* strontium hafnium oxide SrHf7O15 in P-1: r²SCAN volume of the unit cell 552.9 Å³, number of atoms in the cell 46, volume per atom 12.02 Å³
* HfCoZn in Cmcm: MACE-MPA-0 (machine-learned potential) unit cell volume (Z = 4) 181.2 Å³, volume per atom 15.10 Å³
* cesium gallium oxide Cs3GaO3 in P2_1/c: r²SCAN unit cell volume 663.3 Å³, number of formula units Z 4
* intermetallic HfMn3RuRh3 in R-3m: r²SCAN volume of the unit cell (hexagonal axes) 352.3 Å³, number of formula units Z 3
* intermetallic ZrAgSn in P6_3mc: AM05 unit cell volume (Z = 2) 120.3 Å³
* Zr3Fe in C2/m: r²SCAN unit cell volume (Z = 4) 323.2 Å³, volume per atom 20.20 Å³
* intermetallic NiAgPt2 in R-3m: EAM (force field) unit cell volume (hexagonal axes) 169.4 Å³, number of formula units Z 3, volume per atom 14.12 Å³
* ZnK2Si5S12 in P1: r²SCAN+rVV10 volume of the conventional unit cell 447.0 Å³, number of atoms in the cell 20
* intermetallic RhNi2Ag in P3m1: GGA-PBEsol cell volume V (4 atoms) 52.02 Å³
* Cu2SnS3 (dicopper tin trisulfide) in Cc: PET-OMat-S (machine-learned potential) volume of the conventional unit cell 490.7 Å³, number of atoms in the cell 24, volume per atom 20.45 Å³
* ReMoS3Se in Pm: rVV10 cell volume 113.9 Å³, number of formula units Z 1, volume per atom 18.98 Å³
* intermetallic LaPd2Al2 in P4/nmm: SevenNet-0 (machine-learned potential) volume of the conventional unit cell (Z = 2) 200.0 Å³
* GaAlP2 in Pmc21: r²SCAN volume of the unit cell 163.0 Å³, number of atoms in the cell 8, volume per atom 20.38 Å³
* intermetallic Np2Pd2In in P4/mbm: CHGNet 0.3.0 (machine-learned potential) (remark: not the ground state; doubtful: it relaxed to a cell whose proportions differ from the given one's by over 8%) conventional cell volume (10 atoms) 226.9 Å³
* intermetallic Y3In4Al2 in C2/m: GGA-PBEsol unit-cell volume (18 atoms) 413.3 Å³
* lanthanum ruthenium manganese silicide LaRuMnSi2 in F222: GGA-PBEsol unit cell volume (Z = 12) 1018 Å³, volume per atom 16.97 Å³
* GaGeP in P3m1: r²SCAN conventional cell volume 253.7 Å³, number of atoms in the cell 12
* La6Co2Sn in Immm: r²SCAN unit cell volume 1053 Å³, number of atoms in the cell 36
* intermetallic BaCuGa2 in R-3m: GGA-PBEsol cell volume V (hexagonal axes, Z = 3) 275.8 Å³
* yttrium molybdenum niobium silicide Y2MoNbSi2 in P-4m2: optB88-vdW (remark: doubtful) unit cell volume 120.3 Å³, number of formula units Z 1
* intermetallic LaInGa in P-6m2: PET-OMat-S (machine-learned potential) conventional cell volume (Z = 1) 81.00 Å³, volume per atom 27.00 Å³
* intermetallic HfNi12Ga3 in P4/mmm: PET-OMat-S (machine-learned potential) volume of the unit cell 188.3 Å³, number of atoms in the cell 16, volume per atom 11.77 Å³
* strontium nickel gallium silicide Sr2NiGa5Si in Pma2: r²SCAN conventional cell volume 1505 Å³, number of atoms in the cell 72
* barium arsenide Ba2As in I4/mmm: HSE cell volume (12 atoms) 459.0 Å³
* BiSb3Ge2O10 in P1: r²SCAN volume of the conventional unit cell (16 atoms) 233.0 Å³
* barium dysprosium gallium oxide Ba9Dy4Ga2O18 in Fmmm: HSE cell volume V (Z = 4) 2301 Å³
* HgLi2SiS2Se2 in Fmm2: r²SCAN unit cell volume 713.4 Å³, number of atoms in the cell 32
* Ruddlesden-Popper Sr3Fe2O6 in I4/mmm: rigid-ion Morse (force field) (remark: not the ground state) unit cell volume 306.8 Å³, number of formula units Z 2
* gadolinium silver silicide GdAg2Si2 in I4/mmm: PET-OMat-S (machine-learned potential) cell volume (Z = 2) 188.3 Å³
* W2MoCa4SeO16 in P2: r²SCAN volume of the unit cell (24 atoms) 310.2 Å³, volume per atom 12.92 Å³
* VSiW in I4mm: HSE unit cell volume 82.02 Å³, number of atoms in the cell 6, volume per atom 13.67 Å³
* TaSbO4 in Cc: r²SCAN+rVV10 unit-cell volume (24 atoms) 323.3 Å³